DFT results

| Compound | Functional | Instantaneous on-site magnetic moment along a single axis from dynamical mean-field theory applied to the frontier bands [μB] |
|---|---|---|
| O3-CrKS2 | r²SCAN+DMFT on the frontier bands at 600 K | 2.99 |